| Formula | Space group | measured | Functional | Maximum sphere-projected spin moment [μ_B] |
|---|---|---|---|---|
| CeSb | P4/mmm | CeSb (phase not stated): ordered moment = 2.1 μB (for Ce, 4.2 K) | r2SCAN+rVV10 | 1.21 |